| formula | symmetry | method | result |
|---|---|---|---|
| cubic PdNiV<sub>6</sub> | Pm-3, cubic | r2SCAN | electric field gradient (EFG) V<sub>zz</sub> at vanadium nuclei 2.25 ×10²¹ V/m²; η of the EFG at V 0.29; V NQCC (absolute value) 2.83 MHz; frequency of the uppermost V NQR line 0.601 MHz; electric field gradient (EFG) V<sub>zz</sub> at nickel nuclei 0.35 ×10²¹ V/m²; η of the EFG at Ni 0.53 |
| monoclinic Ge<sub>2</sub>VO<sub>6</sub> | C2/c, monoclinic | r2SCAN+U | electric field gradient (EFG) V<sub>zz</sub> at germanium nuclei 3.41 ×10²¹ V/m²; η of the EFG at Ge 0.51; Ge NQCC (absolute value) 16.1 MHz; frequency of the uppermost Ge NQR line 2.63 MHz; electric field gradient (EFG) V<sub>zz</sub> at vanadium nuclei 7.84 ×10²¹ V/m²; η of the EFG at V 0.49 |
| monoclinic PbNa<sub>2</sub>O<sub>3</sub> | C2/m, monoclinic | r2SCAN | electric field gradient (EFG) V<sub>zz</sub> at lead nuclei 5.97 ×10²¹ V/m²; η of the EFG at Pb 0.35 |
| hexagonal Mo<sub>6</sub>CaTe<sub>6</sub> | P-6, hexagonal | r2SCAN+rVV10 | electric field gradient (EFG) V<sub>zz</sub> at calcium nuclei -0.33 ×10²¹ V/m²; η of the EFG at Ca 0.00; Ca NQCC (absolute value) 0.330 MHz; frequency of the uppermost Ca NQR line 0.071 MHz |
| orthorhombic ScSe<sub>5</sub> | Cmcm, orthorhombic | r2SCAN+rVV10 | electric field gradient (EFG) V<sub>zz</sub> at scandium nuclei 0.65 ×10²¹ V/m²; η of the EFG at Sc 0.28; Sc NQCC (absolute value) 3.44 MHz; frequency of the uppermost Sc NQR line 0.730 MHz |
| cubic Ru<sub>4</sub>CaAs<sub>12</sub> | Im-3, cubic | r2SCAN | electric field gradient (EFG) V<sub>zz</sub> at calcium nuclei 0.00 ×10²¹ V/m²; electric field gradient (EFG) V<sub>zz</sub> at ruthenium nuclei 8.06 ×10²¹ V/m²; η of the EFG at Ru 0.00; Ru NQCC (absolute value) 89.6 MHz; frequency of the uppermost Ru NQR line 26.9 MHz; electric field gradient (EFG) V<sub>zz</sub> at arsenic nuclei -13.4 ×10²¹ V/m² |
| monoclinic RuAg<sub>3</sub>Sr<sub>2</sub>O<sub>6</sub> | C2/m, monoclinic | r2SCAN | electric field gradient (EFG) V<sub>zz</sub> at strontium nuclei 8.27 ×10²¹ V/m²; η of the EFG at Sr 0.07; Sr NQCC (absolute value) 61.0 MHz; frequency of the uppermost Sr NQR line 10.2 MHz; electric field gradient (EFG) V<sub>zz</sub> at ruthenium nuclei 3.68 ×10²¹ V/m²; η of the EFG at Ru 0.00 |
| YTi2Nb | P4/mmm | r2SCAN | electric field gradient (EFG) V<sub>zz</sub> at niobium nuclei 7.22 ×10²¹ V/m²; η of the EFG at Nb 0.00; Nb NQCC (absolute value) 55.9 MHz; frequency of the uppermost Nb NQR line 9.31 MHz |
| CsCoZrSe3 | P21/m | r2SCAN+rVV10 | electric field gradient (EFG) V<sub>zz</sub> at cesium nuclei -9.26 ×10²¹ V/m²; η of the EFG at Cs 0.52; Cs NQCC (absolute value) 0.768 MHz; frequency of the uppermost Cs NQR line 0.160 MHz; electric field gradient (EFG) V<sub>zz</sub> at cobalt nuclei 2.51 ×10²¹ V/m²; η of the EFG at Co 0.11 |
| PbLaO2(NO3) | Cm | r2SCAN+rVV10 | electric field gradient (EFG) V<sub>zz</sub> at lead nuclei 13.0 ×10²¹ V/m²; η of the EFG at Pb 0.58; electric field gradient (EFG) V<sub>zz</sub> at lanthanum nuclei 15.5 ×10²¹ V/m²; η of the EFG at La 0.46; La NQCC (absolute value) 77.3 MHz; frequency of the uppermost La NQR line 16.2 MHz |
| orthorhombic GaMg | Cmcm, orthorhombic | r2SCAN | electric field gradient (EFG) V<sub>zz</sub> at magnesium nuclei -0.91 ×10²¹ V/m²; η of the EFG at Mg 0.11; Mg NQCC (absolute value) 4.36 MHz; frequency of the uppermost Mg NQR line 1.30 MHz; electric field gradient (EFG) V<sub>zz</sub> at gallium nuclei 5.41 ×10²¹ V/m²; η of the EFG at Ga 0.17 |
| tetragonal AuRh<sub>4</sub>Sr<sub>2</sub>Sb<sub>3</sub> | P-4m2, tetragonal | r2SCAN | electric field gradient (EFG) V<sub>zz</sub> at strontium nuclei 0.85 ×10²¹ V/m²; η of the EFG at Sr 0.70; Sr NQCC (absolute value) 6.29 MHz; frequency of the uppermost Sr NQR line 1.01 MHz |